First-principles data

| crystal | symmetry | method | result |
|---|---|---|---|
| iron(II) molybdate | P21 | r²SCAN+U | conventional cell volume 129.8 Å³; number of formula units Z 2 |
| RhAsTe | Pmn2$_{1}$ | r²SCAN+rVV10 | volume of the conventional unit cell (Z = 2) 122.3 Å³ |
| CuTiN$_{2}$ (copper titanium nitride) | P6$_{3}$/mmc | PBEsol | unit cell volume 75.34 Å³; number of formula units Z 2; volume per atom 9.418 Å³ |
| HoMn$_{2}$Si$_{2}$ (holmium manganese silicide) | I4/mmm | r2SCAN | cell volume 155.9 Å³; number of atoms in the cell 10 |
| NbWMo$_{4}$ intermetallic | P3m1 | PET-MAD-S 1.6 (machine-learned potential) | unit cell volume (Z = 1) 96.72 Å³ |
| Ru$_{3}$Co$_{3}$Ni intermetallic | I4mm | PBEsol | cell volume 163.3 Å³; number of atoms in the cell 14 |
| TlAg6Cu6Al11S24 | P1 | r²SCANh | cell volume V 964.8 Å³; number of atoms in the cell 48 |
| Mn$_{2}$P (manganese phosphide) | P-62m | SevenNet-l3i5 (machine-learned potential) | unit cell volume 104.5 Å³; number of formula units Z 3; volume per atom 11.62 Å³ |